Computed values

MgTaOs2 [Fm-3m]
functional: r2SCAN meta-GGA
energy liberated on incorporation of N₂: 4.33 eV per molecule
N₂ mass uptake (step 1): 2.4 %